crystal; space group; theory; result
Li3Ti3Ir3Sn2Si; Imm2, #44; mBEEF; "unit-cell volume 344.3 Å³; number of formula units Z 2; volume per atom 14.34 Å³"
AuSbS2; Pnma, #62; optB88-vdW; volume of the unit cell (16 atoms) 391.0 Å³
SrLaY2Co; P4/mmm, #123; DFT-r2SCAN; "volume of the conventional unit cell (5 atoms) 167.0 Å³; volume per atom 33.41 Å³"
RhCo; C2/m, #12; DFT-PBEsol; unit cell volume (8 atoms) 96.32 Å³